We ran r²SCAN+rVV10 shifted to the HSE06 gap on Al2TeS2 in I41md and found that its onset of direct absorption at 1 per μm is 3.66 eV, its theoretical onset above band gap is 0.14 eV, its onset of direct absorption at 10 per μm is 3.79 eV, its direct absorption at 589 nm is 0.00 per μm and its efficiency of an ideal solar cell 0.5 μm thick by direct absorption is 0.7 %. When electron carriers in Mo2BaK2O8 in R-3m, rhombohedral is calculated with r²SCAN + spin-orbit coupling, the highest power factor over relaxation time (300 K) is 12 ×10¹⁰ W/(m K² s), the highest power factor over relaxation time (600 K) is 14 ×10¹⁰ W/(m K² s) and the highest power factor over relaxation time (900 K) is 14 ×10¹⁰ W/(m K² s). When In3Ir2Ti2Zr in Amm2, orthorhombic is calculated with DFT (r2SCAN), the volume is 18.5 Å³/atom. When In4Pd2LaBa in Amm2, orthorhombic is calculated with DFT (r2SCAN), the unscreened plasma energy of free electrons is 3.35 eV, the least unscreened plasma energy over polarisations is 3.15 eV, the lowest plasmon is 11.60 eV, the sunlight absorbed by an opaque piece is 42 %, the daylight through a 10 nm film is 23 % and the width of hyperbolic range is 0.00 eV. When Ni2Cu in P2/m is calculated with DFT-PBEsol, the density is 9.397 g/cm³, the mean distance to the nearest neighbour is 2.446 Å, the lattice constant a is 4.288 Å, the lattice constant b is 2.465 Å, the lattice constant c is 6.050 Å and the β of the conventional cell is 90.23 °. We ran DFT (r2SCAN) on SnRh2Y5 in I4/mcm, tetragonal and found that its field gradient Vzz (Rh) is -5.86 ×10²¹ V/m², its field gradient's asymmetry (Rh) is 0.23, its field gradient Vzz (Sn) is -2.53 ×10²¹ V/m² and its field gradient's asymmetry (Sn) is 0.00. When RbCdAuS2 in P2/c is calculated with r²SCAN+rVV10, the electron effective mass is 0.42 m_e. When CaAg3O13P3 in P21/m, monoclinic is calculated with DFT (r2SCAN), the shear modulus is 24.1 GPa, the Young's modulus is 65.3 GPa, the Poisson ratio is 0.35, the density is 4.32 g/cm³, the hydrostatic bulk modulus is 63.0 GPa and the universal anisotropy index is 1.9. We ran DFT (r2SCAN) on FeCoS4 in P2/m, monoclinic and found that its permittivity at 633 nm (ε1) is 13 and its permittivity at 633 nm (ε2) is 9.5. When PdRh2Fe3 in P4/mmm, tetragonal is calculated with r²SCAN + spin-orbit coupling, the magnetic anisotropy constant is 0.49 MJ/m³, the magnetic anisotropy energy is 0.083 meV per magnetic atom, the magnetic anisotropy field is 0.70 T, the magnetic hardness parameter is 0.45, the bound on the energy product is 586 kJ/m³ and the spin magnetisation is 1.75 T. When Fe2CuAgO4 in P-6m2, hexagonal (at a temperature of 300 K) is calculated with r²SCAN+U, the lattice thermal conductivity is 19 W/(m K), the isotopically pure lattice thermal conductivity is 19 W/(m K), the lattice thermal conductivity in 100 nm grains is 11 W/(m K), the lattice thermal diffusivity is 6.9 mm²/s, the isochoric heat capacity is 2.78 MJ/(m³ K) and the heat capacity weighted anharmonic linewidth percent of frequency is 2.0. When C6H6N2O2 in P21/c, monoclinic is calculated with r²SCAN+rVV10, the mean Bader basin volume (C) is 9.2 Å³, the mean Bader basin volume (H) is 3.7 Å³, the mean Bader basin volume (O) is 16.1 Å³ and the mean Bader basin volume (N) is 16.2 Å³.